DFT results

- orthorhombic gadolinium scandium oxide Gd3ScO6 in Cmc21: HSE06, on the structure from r2SCAN high-frequency dielectric constant 3.96